IrMg2O4 (space group #12) by r2SCAN (remark: the magnetic order is undecided) => net magnetic moment 0.04 μB per formula unit
Nb3Ti2B6 (space group #38) by r2SCAN => net moment per formula unit 0.00 μB
NaLa7Ni8O16(O2)8 (space group P-1) by r2SCAN+U (remark: the magnetic order is undecided) => net magnetisation per formula unit 0.00 μ_B
MnLuF5 (space group #15) by r2SCAN+U => total magnetic moment per formula unit 0.00 μB
L12 YPd3 (space group Pm-3m) by rev-vdW-DF2 => magnetic moment 0.00 μB per formula unit
GaIn5Co8Cr2 (space group #139) by PBEsol+SOC (remark: another spin order may be lower) => net magnetic moment 7.57 μB/formula unit
Ni47CoGe16 (space group #139) by r2SCAN => net magnetisation per formula unit 0.00 μ_B
TiCoN2 (space group #122) by r2SCAN => total magnetization 0.00 μB per formula unit